Computed values

formula, theory, lowest Γ-point phonon frequency excluding acoustic modes (imaginary reported as negative) [cm⁻¹], orientation-averaged linear thermal expansion coefficient α_L(300 K) [10⁻⁶/K], Gruneisen gamma at 300 K, constant-pressure heat capacity at 300 K [J/(mol K)], entropy (298.15 K) [J/(mol K)]
pyrite-type RhTe2, GGA-PBEsol, 65.79, 8.505, 1.582, 74.22, 114.27